Simulation summary

At the r²SCAN level, Be2In2Si2O7 [Pc] shows a calculated Kane energy parameter of the lowest vertical band-to-band transition of 1.57 eV.
According to HSE, CS₂ [P4₂/mnm] has a calculated band-gap energy of 3.77 eV.
According to r²SCAN, Al₅CuAg₂ [Cmmm] ((010) plane strained biaxially by -2.25%) has a longest center-to-vertex distance in the Al coordination polyhedron of 2.878 Å and a lattice strain perpendicular to the (010) planes of 1.571 %.
At the r2SCAN+SOC level, Pt₅FeMn₂ [Cmmm] shows a magnetocrystalline anisotropy constant of 6.96 MJ/m³, a magnetic anisotropy ΔE of 1.7 meV per magnetic atom, a μ₀H_a of 39 T, a magnetic hardness parameter of 6.54, a BH_max limit of 41 kJ/m³ and a spin magnetization of 0.45 T.
According to HSE06+SOC, RhSi [P21/c] has a smallest eigenvalue of the σ/τ tensor at zero doping and 300 K of 19 ×10¹⁸ per Ω m s, a smallest eigenvalue of the σ/τ tensor at zero doping and 600 K of 21 ×10¹⁸ per Ω m s and a smallest eigenvalue of the σ/τ tensor at zero doping and 900 K of 26 ×10¹⁸ per Ω m s.
According to r2SCAN+rVV10, LaSr₂NaSe₄ [P2/m] has an average net Bader charge per Na atom of 0.86 e, an average net Bader charge per Sr atom of 1.50 e, an average net Bader charge per La atom of 1.86 e and an average net Bader charge per Se atom of -1.43 e.
According to PBE0-1/3, SiTe₂ [I-42d] has a calculated band-gap energy of 2.85 eV.
At the r²SCAN level, a (0 1 0) slab of BiAuPtBaSb [P2₁/m] (7.2 Å thin film) shows a surface energy per unit area of 0.64 J/m^2.
According to r2SCAN+rVV10 with HSE06 band edges, Fm-3m Co(100) on R-3m SrZrN2(10-14) (remark: this method failed a lab check: a barrier's change between two metals on one substrate) has an n-type Schottky barrier height of -0.0830 eV and a p-type Schottky barrier height of 1.23 eV.
At the r²SCAN level, PtRu₆Ta₅ [Immm] shows a V/N of 15.5 Å^3/atom.
According to r²SCAN, PdCs₂Te₂ [Immm] has a directionally averaged hole effective mass (harmonic mean) of 0.792 m₀.
At the r2SCAN+rVV10 level, MgAg₂SiO₄ [I-4] shows a V/N of 12.8 Å^3/atom.
According to r²SCAN, IrCoTiZr [F-43m] has a reflectance at 450 nm of 49 %, a reflectance at 550 nm of 48 %, a reflectance at 633 nm of 43 % and a reflectance at 650 nm of 42 %.
At the r2SCAN+rVV10 level, Cd₂RbCsSb₂ [P-3m1] shows an electron effective mass in the ab plane of 0.036 m₀ and an electron mass parallel to the c-axis of 0.67 m₀.
At the HSE level, ZrCs₂I₄Cl₂ [C2/m] shows a calculated band-gap energy of 2.91 eV.
According to r²SCAN, Zn₂PdTi₃ [Pmmm] has a palladium electric field gradient (V_zz) of 1.86 ×10²¹ V/m², a (V_xx − V_yy)/V_zz at the Pd site of 0.38, a Pd NQCC (absolute value) of 29.7 MHz, a highest nuclear quadrupole resonance frequency of palladium of 8.66 MHz, a zinc electric field gradient (V_zz) of -4.82 ×10²¹ V/m² and a (V_xx − V_yy)/V_zz at the Zn site of 0.07.
According to r²SCAN, a Ca interstitial defect in non-crystalline Zr₀.₃₃₃₃O₀.₆₆₆₇ (averaged over sites, Fermi level at the valence band maximum, referenced to fcc Ca) (remark: the same calculation in HSE06 failed its lab check; a learned potential made the glass) has a formation energy for q = +2 of -7.45 eV, a formation energy for q = +1 of -3.97 eV and a formation energy for q = 0 of -0.26 eV.
According to r2SCAN+U, Ni₂CeF₈ [C2/m] has a calculated direct gap E_g^dir of 0.97 eV.
According to r²SCAN, SnSrSi [C2/m] has an interband part of Im ε(ω) at a photon energy of 0.5 eV of 2.1, an interband part of Im ε(ω) at a photon energy of 0.75 eV of 5.2, an interband part of Im ε(ω) at a photon energy of 1 eV of 7.1, an interband part of Im ε(ω) at a photon energy of 1.25 eV of 15, an interband part of Im ε(ω) at a photon energy of 1.5 eV of 16 and an interband part of Im ε(ω) at a photon energy of 2 eV of 15.
According to GGA-PBEsol, CuCaAs [P-62m] has an elastic stiffness coefficient c44 of 57.35 GPa, a Poisson's ratio (Voigt–Reuss–Hill average) of 0.247, a polycrystalline P-wave velocity of 5.027 km/s, a S-wave velocity of the polycrystalline material of 2.914 km/s and a Debye temperature from elastic constants of 366.2 K.
According to r2SCAN+rVV10, AuSn(10-11) on top of BaSe(100) has a minimum interfacial distance of 2.62 Å and an interface dipole of 1.56 eV.
According to r²SCAN, Fe₂Ba₂As₂N [C2/m] has a calculated band-gap energy of 0.60 eV.
According to r²SCAN, MgVO₅As [P2₁2₁2₁] has a magnetic moment per atom of 0.00 μB per atom.
At the r2SCAN+rVV10 level, non-crystalline Ga₂₃Sb₃₀Te₄₇ (remark: a learned potential made the glass) shows a volumetric mass density of 5.69 g cm⁻³.